* CaMg2TeO6 in R3, at 300 K: DFT (r2SCAN) upper cut-off frequency enclosing 50% of the integrated spectral thermal conductivity κ(ω) for 100 nm grains 95 1/cm, upper cut-off frequency enclosing 90% of the integrated spectral thermal conductivity κ(ω) for 100 nm grains 225 1/cm